KSc4O2N3 (space group R-3m) / r²SCAN+rVV10 / cell volume (hexagonal axes): 365.1 Å³ / number of formula units Z: 3
In4AsP3 (space group P-43m) / r2SCAN / volume of the unit cell (8 atoms): 211.1 Å³ / volume per atom: 26.39 Å³
Cd31MnO16Te16 (space group C2) / r2SCAN / unit-cell volume: 3028 Å³ / number of atoms in the cell: 128 / volume per atom: 23.66 Å³
TiCrMnC (space group P4/nmm) / PBEsol / conventional cell volume: 85.76 Å³ / number of formula units Z: 2 / volume per atom: 10.72 Å³
zinc-blende CdSe (space group F-43m) / HSE06+D3 / cell volume V: 221.7 Å³ / number of formula units Z: 4
FeCoSi (space group P63/mmc) / r2SCAN / volume of the unit cell (6 atoms): 66.60 Å³ / volume per atom: 11.10 Å³
Fe2ZnSi (space group P4/mmm) / MS-B86bl / volume of the unit cell: 44.28 Å³ / number of atoms in the cell: 4
SrTe2 (space group Pa-3) / PBE / unit cell volume (12 atoms): 501.7 Å³
NaLiSrSiO4 (space group I-4) / vdW-DF2 / unit cell volume (16 atoms): 202.6 Å³
HgZnSn2Sb4 (space group I-4) / GAM / cell volume V: 585.2 Å³ / number of formula units Z: 2 / volume per atom: 36.58 Å³
BeHg4Se3TeS (space group C2) / PBEsol / unit cell volume: 1058 Å³ / number of formula units Z: 4
ZnGa2Se2 (space group R-3m) / PBEsol0 / unit cell volume (hexagonal axes, 15 atoms): 390.6 Å³ / volume per atom: 26.04 Å³
SrIn2 (space group Imma) / r2SCAN / unit cell volume (Z = 4): 358.7 Å³ / volume per atom: 29.89 Å³
ScFeC (space group P42/mmc) / r2SCAN / cell volume: 81.12 Å³ / number of formula units Z: 2 / volume per atom: 13.52 Å³
Ca2Au4GaGe3 (space group P-4m2) / MACE-MPA-0 (machine-learned potential) / unit-cell volume (Z = 1): 212.5 Å³
In3GaAlSb5 (space group Imm2) / r2SCAN / volume of the conventional unit cell: 653.6 Å³ / number of formula units Z: 2